Simulation summary

Task: estimate the r²SCAN result for the (122) surface of WBO4 [Amm2] (remark: may be polar).
Answer: surface energy γ 0.70 J/m^2

Q: What does HSE give for orthorhombic Na$_2$Ag$_2$Al [Immm, No. 71] (remark: without LO-TO splitting)?
A: The highest phonon wavenumber at q = 0 (without LO–TO splitting) is 288 cm^-1.

Q: What does r²SCAN give for orthorhombic Ba$_2$OF$_2$ [Ibam, No. 72]?
A: The elastic tensor component C$_{11}$ is 70.8 GPa, the elastic tensor component C$_{12}$ is 32.6 GPa, the elastic tensor component C$_{13}$ is 39.8 GPa, the elastic tensor component C$_{22}$ is 30.9 GPa, the elastic tensor component C$_{23}$ is 22.8 GPa and the elastic tensor component C$_{33}$ is 101 GPa.

Task: estimate the r²SCAN result for hexagonal BaMgAg [P$\bar{6}$2m, No. 189].
Answer: elastic tensor component C$_{11}$ 30.7 GPa, elastic tensor component C$_{12}$ 23.8 GPa, elastic tensor component C$_{13}$ 24.1 GPa, elastic tensor component C$_{33}$ 44.5 GPa and elastic tensor component C$_{44}$ 16.1 GPa

Q: What does r²SCAN give for Pt6CuZn10 [P-31m]?
A: The shortest Pt–Zn distance is 2.54 Å, the first-neighbor distance r(Zn–Zn) is 2.60 Å and the shortest Cu–Zn distance is 2.74 Å.

Task: estimate the HSE result for ε-Fe$_2$N [P$\bar{3}$1m, No. 162].
Answer: computed band gap 0.00 eV

Q: What does r2SCAN+D3(BJ)-ATM give for monoclinic MgMoO$_4$ [P2$_1$/c, No. 14]?
A: The electron effective mass is 3.36 m0.

Q: What does r²SCAN give for the (110) surface of half-Heusler ErAuSn (top layer ErAuSn, then ErAuSn)?
A: The surface energy γ is 1.41 J/m^2.

Q: What does r2SCAN+U give for CaCrF6 [Fm-3m]?
A: The modulus of the chromium nuclear quadrupole coupling e²Qq/h is 39.2 MHz, the Cr NQR frequency ν$_{NQR}$ (highest line) is 19.6 MHz, the EFG V$_{zz}$ (F) is 10.9 ×10²¹ V/m² and the F quadrupolar asymmetry parameter η$_Q$ is 0.36.

Q: What does r²SCAN give for pyrite-type SiP$_2$?
A: The ρ is 3.19 g/cc, the formation energy with respect to competing phases is 14 meV per atom, the cohesion energy is 3.96 eV atom⁻¹ and the electronic density of states at the Fermi level N(E$_F$) is 0.12 per eV per atom.

Task: estimate the DD-RSH-CAM result for Al on Be's site in Ag2BeSiSe4 [I-4].
Answer: (1+/0) thermodynamic transition level above the valence band edge 2.87 eV and (1+/0) thermodynamic transition level below the conduction band edge 0.03 eV

Task: estimate the r²SCAN result for tetragonal CaCoPtGe$_2$ [I$\bar{4}$m2, No. 119].
Answer: maximum spin moment within an atomic sphere 1.43 μB

Q: What does r2SCAN-L give for monoclinic AuGeAs$_2$ [C2/m, No. 12] (under 20 GPa pressure) (remark: doubtful)?
A: The Fermi-surface average of v$_F$ is 10.02 10⁵ m/s.

Task: estimate the r2SCAN+SOC result for a lithium atom occupying a copper lattice site in tetragonal CuAuSn [I4/mmm, No. 139] (substituted fraction x = 1/10) (remark: doubtful: it includes the strain energy of another functional's geometry).
Answer: substitution energy -1.01 eV

Task: estimate the r²SCAN result for orthorhombic CaRu$_2$ [Cmcm, No. 63].
Answer: N(E$_F$) 1.03 per eV per atom

Task: estimate the r²SCAN result for monoclinic MgY$_2$F$_8$ [C2/m, No. 12].
Answer: minimum first-shell coordination distance d$_{min}$ of Mg 1.895 Å and first-shell Mg bond distance (max.) 2.005 Å